DFT results

When LiV2O4 (Fd-3m) is measured, the Sommerfeld coefficient is 420 mJ/(mol K²) (single crystal, approximate, heavy-fermion low-temperature value). Within PBEsol+DMFT on the frontier bands at 600 K, paramagnetic, LiV2O4 (space group Fd-3m) (kelvin: 600) is found to have a band gap in the paramagnetic state (frontier-band DMFT) of 0.0 eV, a mass enhancement factor from dynamical mean-field theory applied to the frontier bands of 5.4, a frontier-band DFT+DMFT Sommerfeld constant per formula unit of 197.6 mJ/(mol K²), a long-time local moment m$_{z}$ (frontier-band DMFT, PM phase) of 1.3 μB and an instantaneous m$_{loc}$ along one axis (DMFT, frontier bands) of 1.47 μB.